DFT results

Cu2Ga2TeS3 [C2], (20-1) surface
functional: r2SCAN+rVV10
surface semilocal electron affinity: 4.21 eV
surface semilocal ionisation energy: 5.19 eV

Lu2Si2O7 [C2/m], (110) surface
functional: r²SCAN
surface semilocal electron affinity: 2.07 eV
surface semilocal ionisation energy: 7.38 eV

GaO₆Sb₃ [Cmc2₁, No. 36], (010) surface plane
functional: r2SCAN+rVV10
remark: the crystal distorts in a learned potential
surface semilocal electron affinity: 2.98 eV
surface semilocal ionisation energy: 6.26 eV

struvite-type RbMgAsO₄·6H₂O, (110) surface plane
functional: r2SCAN+rVV10
surface semilocal electron affinity: 1.90 eV
surface semilocal ionisation energy: 6.93 eV

calcium polonide (CaPo) [Fm3̄m, No. 225], (100) surface plane
functional: r2SCAN+rVV10
surface semilocal electron affinity: 2.96 eV
surface semilocal ionisation energy: 4.55 eV

double perovskite Ca₂INaO₆, (011) surface plane
functional: r2SCAN+rVV10
surface semilocal electron affinity: 1.40 eV
surface semilocal ionisation energy: 5.24 eV

magnesium gallium telluride Mg₂Ga₂Te₅ [P3̄m1, No. 164], (0001) surface plane
functional: r2SCAN+rVV10
surface semilocal electron affinity: 4.08 eV
surface semilocal ionisation energy: 4.59 eV